Compound	Symmetry	System	Theory	Cubic anharmonic force as a percentage of the harmonic force at classical thermal displacements	Percentage of the inverse lifetime of heat-carrying phonons due to four-phonon collisions	Coherences' conductivity κ_C as a percentage of total lattice thermal conductivity
perovskite NdRhO3	-	at 600 K	r2SCAN	23	14	13
Y2MnScS6	P21/c	at 300 K	r2SCAN	18	13	16
Bi2NiGaO6	R3	at 300 K	r²SCAN+U	17	6	10
LaNiBi	F-43m	at 300 K	r2SCAN	16	22	3
BaCa2V2O8	R-3	at 600 K	r2SCAN	21	22	40
YMoN3	Cmcm	at 300 K	r2SCAN	12	3	2
KMnPO3F3	P21/c	at 300 K	r²SCAN+U	15	22	25
MgGeN2	Cm	at 600 K	r2SCAN	20	4	1